At the r²SCAN+rVV10 level, Bi4MgTe7 (#164) shows a rms displacement along one axis at 0 K (Bi) of 0.038 Å, a rms displacement along one axis at 0 K (Mg) of 0.067 Å and a rms displacement along one axis at 0 K (Te) of 0.041 Å.
According to DFT-r2SCAN, NbV4Sn (#216) has a volume of 15.3 Å³ per atom.
At the DFT-r2SCAN level, GdYSc2O6 (Pmn21) shows a hole mass (harmonic mean over directions) of 1.034 m_e, a shear modulus (Hill average) of 88.97 GPa, a Young's modulus (Hill average) of 228.8 GPa, a highest zone-centre vibration of the computed cell of 664.9 cm⁻¹, a largest spin moment on one atom of 6.915 μB and an energy of mixing from GdScO3 and YScO3 in the Pnma structure of 0.399 meV/atom.
According to DFT-PBEsol, La2InO2 (#139) (+1.6% biaxial strain in the (001) plane, other dimensions held) has an energy relative to the unstrained cell of 5.003 meV/atom and a mean in-plane stress, positive in tension of 2.102 GPa.
According to DFT-HSE06, an atomically thin sheet of Pb2Bi2S5 (two layers, parallel, S over a deeper S) has a theoretical smallest direct gap of 1.348 eV.
At the r²SCAN+rVV10 with HSE06 band edges level, a Se vacancy in Rb2Pd3Se4 (#70) (in the growth that favours it most) (remark: further charges may be stable) shows a formation energy with Fermi level in mid gap of 1.19 eV.
At the DFT-r2SCAN level, La2InAl2 (#127) shows a states at the Fermi level per eV per atom of its element (La 5d) of 1.12, a states at the Fermi level per eV per atom of its element (La 4f) of 0.10, a states at the Fermi level per eV per atom of its element (In 5s) of 0.058, a states at the Fermi level per eV per atom of its element (In 5p) of 0.25 and a states at the Fermi level per eV per atom of its element (Al 3p) of 0.72.
At the DFT-r2SCAN level, anatase-type tin(IV) oxide (#141) shows a mean Bader basin volume (Sn) of 10.2 Å³ and a mean Bader basin volume (O) of 15.3 Å³.
According to DFT-HSE06, ordered SrTe0.25S0.75 (#221) has a theoretical band gap of 3.09 eV.
At the DFT-r2SCAN level, PbNbO3 (Pm-3m) (on the lattice of BaNbO3) shows a density of states within about 0.2 eV of the Fermi level of 0.409 states/eV per atom.
According to r²SCAN with HSE06 band edges, Au on Zn's site in wurtzite ZnO (P63mc) has a unpaired electrons (charge +1) of 0.00, a unpaired electrons (charge 0) of 1 and a unpaired electrons (charge -1) of 0.00.
At the DFT-HSE06 level, the (010) surface of Ba3Sr2Pd (Immm) (9.3 Å film) shows a density of states within about 0.2 eV of the Fermi level of 0.909 states/eV per atom.
According to PBEsol+DMFT, Ti2AlCN2 (#107) (at 8 GPa) has a theoretical band gap of 0.00 eV.
At the r²SCAN+rVV10 level, La2YBi3 (#164) shows a states at Fermi level with spin-orbit coupling of 0.16 per eV per atom.
At the r²SCAN+rVV10 level, BaCa2GeBr8 (#10) shows a mean electron mass of 0.89 electron masses.
According to DFT-HSE06, NdFeO3 (neodymium ferrite) (#62) (remark: 4f levels left out) has a theoretical least direct gap of 3.63 eV. As measured, NdFeO3 (Pnma) has an optical gap of 2.06 eV (orthorhombic).
According to DFT-r2SCAN, Ag2InGaS4 (#121) has a density of 4.784 g/cm³, a mean distance to the nearest neighbour of 2.383 Å, a lattice constant a of 5.499 Å, a lattice constant c of 12.13 Å and a mean distance from the Ag site to its 4 nearest neighbours of 2.546 Å.
According to MACE-MPA-0 (machine-learned potential), LaZnSi (#119) has a volume of 22.4 Å³ per atom.
According to r²SCAN+rVV10 shifted to the HSE06 gap, AgCrO4 (#14) has an onset of direct absorption at 10 per μm of 1.75 eV, a direct absorption at 589 nm of 47 per μm and an efficiency of an ideal solar cell 0.5 μm thick by direct absorption of 25.2 %.
At the DFT-HSE06 level, Pt substituting for Ni (next to 3 Ge) in La2Ni2GeSi (P-6m2) (1 in 8) shows a density of states within about 0.4 eV of the Fermi level of 0.621 states/eV per atom.
At the DFT-r2SCAN level, Ag9ZnAl2 (#123) shows an electrons per atom (filled shells, Ag 4d) of 9.8, a band centre from the Fermi level (filled shells, Ag 4d) of -5.23 eV, an electrons per atom (filled shells, Zn 3d) of 10, a band centre from the Fermi level (filled shells, Zn 3d) of -7.73 eV, an electrons per atom (filled shells, Al 3p) of 2.6 and a band centre from the Fermi level (filled shells, Al 3p) of -3.51 eV.
At the r²SCAN+rVV10 with HSE06 band edges level, the ruthenium dioxide (110)–ML MoSSe (S side down) interface (remark: this method failed a lab check: a barrier's change between two contacts, against spectra) shows an electron barrier of 1.01 eV and a hole barrier of 0.938 eV.
According to r²SCAN+rVV10, Fm-3m CaS(100) on I-42d CdSiAs2(110) has a work of separation of 0.53 J/m², a shortest distance across of 2.28 Å and an interface dipole of -1.60 eV.
At the DFT-r2SCAN level, Y3CoGe7 (#38) shows a resistivity times mean free path along worst axis of 60.1 ×10⁻¹⁶ Ω m².